Q: What does r2SCAN meta-GGA give for MgRhAl3 (space group Pnma)?
A: The mean Bader atomic volume of magnesium is 7.2 Å³, the mean Bader atomic volume of rhodium is 35.8 Å³ and the mean Bader atomic volume of aluminum is 14.1 Å³.

Task: estimate the r2SCAN meta-GGA result for orthorhombic Y2Rh2Zn intermetallic (space group Immm).
Answer: ρλ figure of merit along the worst transport axis 19.9 ×10⁻¹⁶ Ω m²

Task: estimate the PET-MAD-S 1.6 (machine-learned potential) result for tetragonal lanthanum silver silicide (LaAgSi) (space group I41md) (+1.2% biaxial strain in the (001) plane) (remark: without LO-TO splitting).
Answer: top zone-centre optical mode 296 cm^-1

Q: What does AMSET without the carriers' screening of phonons (r²SCAN's bands fitted to HSE06's, with spin-orbit coupling) give for tetragonal CdZnSb3As (space group P41)?
A: The n-type Seebeck coefficient S (10¹⁹ cm⁻³, 600 K, AMSET) is -154 μV K⁻¹, the 1/τ_POP (electrons, pure crystal, 600 K) is 12.5 per ps and the fraction of electron scattering due to polar phonons in the pure crystal at 600 K is 93 %.

Task: estimate the r2SCAN meta-GGA result for a Va_{Ca}⁰ center in tetragonal cesium calcium fluoride (Cs2CaF4) (space group I4/mmm) (Ca-rich).
Answer: defect formation energy 13.87 eV

Q: What does DFT (PBEsol) give for hexagonal La3Ru2NiSn3 intermetallic (space group P-62m)?
A: The formation enthalpy is -0.56 eV per atom.

Task: estimate the r2SCAN meta-GGA result for monoclinic Ta3W intermetallic (space group P2/m).
Answer: absorption cross section per unit volume of a small sphere in water from 400 to 700 nm 14 μm²/μm³ and absorption cross section per unit volume of a small sphere in water from 700 to 1350 nm 6.0 μm²/μm³

Q: What does SevenNet-0 (machine-learned potential) give for rhombohedral LiMn2IO6 (space group R3)?
A: The lowest Γ-point phonon frequency excluding acoustic modes (imaginary reported as negative) is -98.50 cm^-1.